r²SCAN gives tetragonal Hf4CN3 [I4/mmm, No. 139] a conventional cell volume of 189.1 Å³ and a number of atoms in the cell of 16.
SCAN+rVV10 gives HgPbF6 [R-3] (remark: doubtful: it relaxed to a cell whose proportions differ from the given one's by over 8%) a conventional cell volume (hexagonal axes, Z = 3) of 364.7 Å³ and a volume per atom of 15.20 Å³.
PBEsol predicts that Hf2Zr2CN3 [P-3m1] has a conventional cell volume of 94.44 Å³ and a number of formula units Z of 1.
PET-OMAD-S (machine-learned potential) gives tetragonal BaNb7O9 [P4/mmm, No. 123] a conventional cell volume of 215.9 Å³ and a number of atoms in the cell of 17.
PW91 gives Tc [Im-3m] a conventional cell volume of 29.30 Å³ and a number of atoms in the cell of 2.
vdW-DF-C09 predicts that trigonal Cd2Zn4SeTe5 [P3m1, No. 156] has a conventional cell volume of 356.8 Å³, a number of formula units Z of 1 and a volume per atom of 29.73 Å³.
r2SCAN+D3(BJ) gives MoSSe [P3m1] a conventional cell volume (Z = 4) of 229.4 Å³ and a volume per atom of 19.12 Å³.
r2SCAN+U gives Na2MnScO3F [P63mc] a conventional cell volume of 193.4 Å³ and a number of formula units Z of 2.
PBEsol predicts that trigonal FeCoCu [P3m1, No. 156] has a conventional cell volume of 32.44 Å³, a number of atoms in the cell of 3 and a volume per atom of 10.81 Å³.
SevenNet-l3i5 (machine-learned potential) predicts that cubic NaAg2 [Fd-3m, No. 227] has a conventional cell volume of 523.7 Å³, a number of atoms in the cell of 24 and a volume per atom of 21.82 Å³.
rev-vdW-DF2 gives tetragonal YSbOS2 [P4/nmm, No. 129] a conventional cell volume of 203.4 Å³, a number of formula units Z of 2 and a volume per atom of 20.34 Å³.
PBEsol gives orthorhombic Hf4Ga3Al [Pmm2, No. 25] a conventional cell volume of 146.6 Å³ and a number of atoms in the cell of 8.
r²SCAN gives tetragonal Zr2CoAg [P4/mmm, No. 123] a conventional cell volume (4 atoms) of 73.20 Å³.
r²SCAN predicts that orthorhombic Ba2Fe3O7 [Cmc21, No. 36] has a conventional cell volume (96 atoms) of 1835 Å³ and a volume per atom of 19.11 Å³.
r2SCAN+rVV10 predicts that triclinic C26H6F4N4S4 [P-1, No. 2] has a conventional cell volume (44 atoms) of 532.4 Å³.
r²SCAN predicts that In2AlBP4 [Amm2] has a conventional cell volume (Z = 2) of 327.2 Å³.